{"compound": "HfAgAuZn", "space_group": "F-43m", "method": "DFT (r2SCAN)", "permittivity at 633 nm (ε1)": -5.0, "permittivity at 633 nm (ε2)": 12}
{"compound": "Ba2NiCuP2", "space_group": "P-6m2, no. 187", "method": "DFT (r2SCAN)", "colour CIELAB (L*)": 65, "colour CIELAB (a*)": -1, "colour CIELAB (b*)": 11, "colour CIELAB (C*)": 11}
{"compound": "LaAgSi2", "space_group": "Cmcm", "method": "DFT (r2SCAN)", "absorption of a small sphere in water (400 to 700 nm) [μm²/μm³]": 14, "absorption of a small sphere in water (700 to 1350 nm) [μm²/μm³]": 6.3}
{"compound": "Y3IrAg", "space_group": "Fmmm, no. 69", "method": "DFT (r2SCAN)", "permittivity at 633 nm (ε1)": -4.1, "permittivity at 633 nm (ε2)": 16}